Calculated properties

lanthanum fluoroselenide (LaSeF) in P6<sub>3</sub>/mmc
functional: r2SCAN + SOC
depth of the split-off band below the valence-band maximum: 0.44 eV
energy separation of the spin-split valence bands: 0.00 meV
α (VB spin splitting): 0.00 eV Å
spin splitting of the conduction band: 0.00 meV
spin-splitting parameter α of the conduction band: 0.00 eV Å